Calculated properties

TaAu (No. 129)
functional: HSE06
volume of the unit cell: 70.33 Å³
number of formula units Z: 2
volume per atom: 17.58 Å³

K4AgAuAs2 (No. 12)
functional: GGA-PBE
conventional cell volume (16 atoms): 490.2 Å³

Pt6CoSi7 (No. 123)
functional: MACE-MPA-0 (machine-learned potential)
remark: doubtful: it relaxed to a cell whose proportions differ from the given one's by over 8%
volume of the conventional unit cell (Z = 1): 192.2 Å³

TaGaSeCl4 (C2)
functional: SevenNet-l3i5 (machine-learned potential)
remark: doubtful: it relaxed to a cell whose proportions differ from the given one's by over 8%
conventional cell volume (14 atoms): 483.2 Å³

Fe2Co3Pt (No. 65)
functional: GGA-PBE
unit cell volume (12 atoms): 146.9 Å³

HfTiRuZn (No. 139)
functional: r²SCAN
conventional cell volume (16 atoms): 258.4 Å³

scheelite-type calcium molybdate (No. 88)
functional: PET-OMAD-S (machine-learned potential)
volume of the unit cell: 306.2 Å³
number of atoms in the cell: 24

Rb2PdBr5 (No. 139)
functional: HSEsol
cell volume V: 1108 Å³
number of atoms in the cell: 32

BaPdAu2 (R-3m)
functional: PET-MAD-S 1.6 (machine-learned potential)
cell volume (hexagonal axes, Z = 3): 303.7 Å³

CuH3NBr (No. 4)
functional: MACE-MPA-0+D3(BJ) (machine-learned potential)
unit cell volume: 148.4 Å³
number of atoms in the cell: 12

lead telluride (No. 225)
functional: GGA-PBE
cell volume (8 atoms): 283.2 Å³

AlTi4N3 MAX phase
functional: r²SCAN
unit cell volume: 180.0 Å³
number of formula units Z: 2
volume per atom: 11.25 Å³

Cu3Au-type PtCu3
functional: GGA-PBEsol
cell volume (Z = 1): 49.15 Å³

NbIr3 (No. 221)
functional: GGA-PBEsol
unit cell volume (4 atoms): 58.52 Å³

Ni14SiP (No. 123)
functional: r²SCAN
conventional cell volume (Z = 1): 167.4 Å³
volume per atom: 10.46 Å³

RbKCu2H4 (Imm2)
functional: r²SCAN
volume of the unit cell: 264.6 Å³
number of formula units Z: 2

La4H8BrCl3 (Pm)
functional: rev-vdW-DF2
unit cell volume: 280.4 Å³
number of formula units Z: 1

RhCuAl (No. 164)
functional: r²SCAN+SOC
unit cell volume: 77.33 Å³
number of formula units Z: 2

MgZnSeTe (No. 160)
functional: GGA-PBEsol
unit cell volume (hexagonal axes, 12 atoms): 328.3 Å³

HfZr2GeO8 (No. 111)
functional: vdW-DF3-opt2
volume of the unit cell (12 atoms): 129.4 Å³

AlIn5P2As3Sb (No. 1)
functional: PET-MAD-S 1.6 (machine-learned potential)
unit-cell volume (Z = 1): 329.8 Å³

ScGa3N4 (Cm)
functional: r²SCAN
unit-cell volume: 368.3 Å³
number of formula units Z: 4
volume per atom: 11.51 Å³

VS (P2/m)
functional: r²SCAN
conventional cell volume (4 atoms): 73.84 Å³
volume per atom: 18.46 Å³

carbon (No. 12)
functional: HSE06
volume of the unit cell (12 atoms): 72.19 Å³
volume per atom: 6.016 Å³

NbMnCoPt (Pmmm)
functional: r²SCAN
volume of the conventional unit cell: 56.04 Å³
number of atoms in the cell: 4

Fe3Co2 (C2/m)
functional: PET-OMat-S (machine-learned potential)
unit cell volume (Z = 2): 114.7 Å³
volume per atom: 11.47 Å³

zinc-blende GaAs (F-43m)
functional: GGA-PBEsol
unit cell volume (Z = 4): 181.3 Å³
volume per atom: 22.66 Å³

Cd4Sn3Pb (No. 121)
functional: MACE-MPA-0 (machine-learned potential)
cell volume: 443.3 Å³
number of atoms in the cell: 16

K2NaZnF6 (No. 225)
functional: WC
volume of the conventional unit cell (Z = 4): 574.1 Å³

HfZrSnO6 (No. 14)
functional: r²SCAN+rVV10
unit-cell volume (Z = 4): 419.8 Å³

MgHg2Be2Te5 (R3m)
functional: PET-MAD-S 1.6 (machine-learned potential)
volume of the conventional unit cell (hexagonal axes): 1790 Å³
number of atoms in the cell: 60

MgZnCu2N (No. 123)
functional: r²SCAN
cell volume V (5 atoms): 67.85 Å³